Computed values

We ran DFT (r2SCAN) on LaIr2Si (I41/amd) and found that its total magnetic moment is 0.00 μB/formula unit.
When Sc<sub>4</sub>Hf<sub>2</sub>N<sub>5</sub> (C2/m) is calculated with DFT (r2SCAN), the total magnetic moment per formula unit is 0.00 Bohr magnetons.
When Rb4Pu3O10 (P21/c) is calculated with r²SCAN+U, the net moment per formula unit is 8.00 μB.
When Ag<sub>2</sub>ZnSb (P2/m) is calculated with r²SCAN+rVV10, the total magnetic moment is 0.00 μB per formula unit.
We ran DFT (r2SCAN) on NdAu2Ge2 (I4/mmm) (remark: 4f moments left out) and found that its total spin moment is 0.00 μB per formula unit.
We ran r²SCAN+rVV10 on MoReS4 (P-6m2) (remark: another spin order may be lower) and found that its magnetic moment is 0.91 μB/formula unit.
When Sr3Ce2UP6 (C2/m) is calculated with r²SCAN+rVV10, the net magnetic moment is 0.00 μB per formula unit.
When Fe<sub>2</sub>Co<sub>4</sub>AlSi (P4/nmm) is calculated with DFT (PBEsol) (remark: another spin order may be lower), the total magnetic moment is 10.47 μB per formula unit.
We ran DFT (r2SCAN) on Ag<sub>7</sub>Te<sub>2</sub>Br<sub>3</sub> (Cmc2<sub>1</sub>) and found that its net moment per formula unit is 0.00 μB.
We ran DFT (PBEsol) on YCo2Zn (R3m) (remark: another spin order may be lower) and found that its net moment is 2.13 μB/formula unit.
When Rb3NpSe4 (P2/c) is calculated with r²SCAN+rVV10, the magnetic moment is 0.00 μB per formula unit.
When Cs2Sr9Te9 (I4/mmm) is calculated with r²SCAN+rVV10, the total magnetic moment is 0.97 μB/formula unit.
We ran DFT (r2SCAN) on AgHg<sub>2</sub>AlS<sub>4</sub> (I-42m) and found that its magnetic moment is 0.00 μB per formula unit.
We ran r²SCAN+rVV10 on NaPdPS<sub>4</sub> (I4/mcm) and found that its total magnetic moment is 0.00 μB per formula unit.
We ran hybrid DFT (HSE06) on chalcopyrite MgSnAs<sub>2</sub> and found that its total spin moment is 0.00 μB/formula unit.
When MgSi5P2 (P-4m2) is calculated with r²SCAN+rVV10, the magnetic moment per formula unit is 0.00 μB.
We ran DFT (r2SCAN) on YTiMnSi2 (I-4m2) and found that its magnetic moment per formula unit is 1.70 μB.
We ran DFT (r2SCAN) on Cs<sub>2</sub>PbW<sub>3</sub>O<sub>12</sub> (P4<sub>3</sub>32) and found that its magnetic moment is 0.00 μB per formula unit.
When Sr<sub>8</sub>Ca<sub>8</sub>Y<sub>7</sub>Ru<sub>8</sub>O<sub>45</sub>(BO<sub>3</sub>) (P1) is calculated with hybrid DFT (HSE06) (remark: the magnetic order is undecided), the magnetic moment is 0.00 μB/formula unit.
We ran r²SCANh on pyrite-type PtSb<sub>2</sub> and found that its magnetic moment is 0.00 μB per formula unit.
When NaLu2TaO4F4 (I-4) is calculated with DFT (r2SCAN), the magnetic moment is 0.00 μB/formula unit.
We ran DFT (r2SCAN) on Ga<sub>3</sub>O<sub>3</sub>N (Imm2) and found that its total magnetic moment is 0.00 μB per formula unit.
When CaV<sub>4</sub>O<sub>9</sub> (P4/n) is calculated with r²SCAN+U (remark: the magnetic order is undecided), the total magnetic moment is 0.00 μB/formula unit.
When Mn<sub>3</sub>Al (Fm-3m) is calculated with OFR2 (remark: not the ground state), the total magnetic moment is 4.00 μB per formula unit.
When SbTeI (C2/m) is calculated with r²SCAN+rVV10, the magnetic moment per formula unit is 0.00 μB.
When Na<sub>2</sub>HfSe<sub>3</sub> (R-3) is calculated with r²SCAN+rVV10, the magnetic moment is 0.00 μB/formula unit.
We ran vdW-DF2 on pyrite CoS<sub>2</sub> and found that its total magnetic moment is 1.00 μB per formula unit.
When NiAl<sub>3</sub>O<sub>5</sub> (P2/m) is calculated with r²SCAN+U, the magnetic moment per formula unit is 0.00 μB.
We ran r²SCANh on Ag<sub>8</sub>Cd<sub>4</sub>MnSn<sub>3</sub>Se<sub>12</sub>S<sub>4</sub> (Cm) and found that its net moment is 3.00 μB/formula unit.
We ran DFT (r2SCAN) on Mg<sub>3</sub>FeSi<sub>2</sub>O<sub>8</sub> (Pmc2<sub>1</sub>) (remark: other calculations of this phase find no net moment) and found that its total magnetic moment is 4.00 μB per formula unit.
When NaLiMn2O4 (C2/m) is calculated with r²SCAN+rVV10, the net magnetic moment is 0.00 μB/formula unit.
When Ti<sub>4</sub>CoPd (P4/mmm) is calculated with r²SCAN+SOC, the total magnetic moment per formula unit is 0.56 μB.